Computed values

- CdO in P63/mmc: PBEsol cell volume V 52.01 Å³, number of atoms in the cell 4
- bismuth scandium oxide (Bi₃ScO₆) in R3̄: r2SCAN unit cell volume (hexagonal axes, 60 atoms) 963.0 Å³
- barium zinc oxide (BaZnO₂) in P3₁21: r²SCAN+rVV10 volume of the unit cell 199.0 Å³, number of formula units Z 3
- ZrNbAl₄ intermetallic in F4̄3m: r2SCAN volume of the conventional unit cell (Z = 4) 399.1 Å³
- TaAl₂ intermetallic in P6/mmm: PBE unit cell volume 48.98 Å³, number of atoms in the cell 3
- C15 CaIr₂ in Fd3̄m: r²SCAN+rVV10 conventional cell volume (Z = 8) 425.8 Å³
- EuMg in Pm-3m: r2SCAN cell volume V (2 atoms) 65.02 Å³, volume per atom 32.51 Å³
- B2 CoHf: PBEsol (remark: not the ground state) conventional cell volume 30.02 Å³, number of formula units Z 1, volume per atom 15.01 Å³
- SrCu2Ge2 in I4/mmm: PBEsol cell volume 180.2 Å³, number of formula units Z 2
- delafossite CuScO2 in R-3m: r²SCANh cell volume (hexagonal axes) 152.2 Å³, number of formula units Z 3
- calcium lead selenide (Ca₃PbSe₄) in Pmmm: HSEsol cell volume V 210.5 Å³, number of formula units Z 1, volume per atom 26.31 Å³
- lanthanum ruthenium silicide (LaRu₂Si) in Cmcm: PET-MAD-S 1.6 (machine-learned potential) unit cell volume (16 atoms) 304.7 Å³, volume per atom 19.04 Å³
- Zn7S3Te2Se2 in Imm2: r2SCAN conventional cell volume 638.9 Å³, number of atoms in the cell 28
- Al₂As₃B in I4̄m2: rSCAN volume of the conventional unit cell (Z = 2) 236.4 Å³
- manganese vanadium arsenide (MnVAs₂) in P3̄m1: PET-OMat-S (machine-learned potential) conventional cell volume 63.41 Å³, number of atoms in the cell 4
- 2H delafossite CoCuO₂: r²SCAN+U conventional cell volume (8 atoms) 78.72 Å³
- calcium scandium oxide (Ca₆Sc₂O) in Fm3̄m: PET-OMat-S (machine-learned potential) unit cell volume (Z = 4) 1113 Å³
- Ca3GeP in Pm-3m: PW91 volume of the conventional unit cell 155.5 Å³, number of formula units Z 1, volume per atom 31.11 Å³
- α-CdO₄U: MACE-MPA-0+D3(BJ) (machine-learned potential) unit cell volume (hexagonal axes) 230.8 Å³, number of formula units Z 3, volume per atom 12.82 Å³
- Mn4NiCu4 in I4/mmm: r2SCAN unit cell volume (18 atoms) 228.1 Å³
- VIr₂Co intermetallic in Pmmn: PBEsol unit cell volume (Z = 2) 101.2 Å³
- sodium calcium scandium bromide (NaCa₂ScBr₈) in P2/m: r²SCAN+rVV10 cell volume V (12 atoms) 365.2 Å³
- Nb₃W₂Mo intermetallic in P3m1: MACE-MPA-0 (machine-learned potential) volume of the unit cell (Z = 1) 101.7 Å³, volume per atom 16.95 Å³
- GeSnTe₂ in Cm: SevenNet-l3i5 (machine-learned potential) conventional cell volume 494.4 Å³, number of atoms in the cell 16, volume per atom 30.90 Å³